Compound, Symmetry, Theory, Result
LaY12Co6, Im-3, r2SCAN, unit cell volume (Z = 2) 973.9 Å³
elpasolite Cs₂NaYCl₆, -, PET-OMAD-S+D3(BJ) (machine-learned potential), unit cell volume 1151 Å³; number of formula units Z 4; volume per atom 28.76 Å³
FeSi-type TcSi, -, r2SCAN, unit cell volume 106.8 Å³; number of atoms in the cell 8; volume per atom 13.35 Å³
Pt1 S2, P6₃/mmc, LDA, unit cell volume 101.6 Å³; number of atoms in the cell 6; volume per atom 16.94 Å³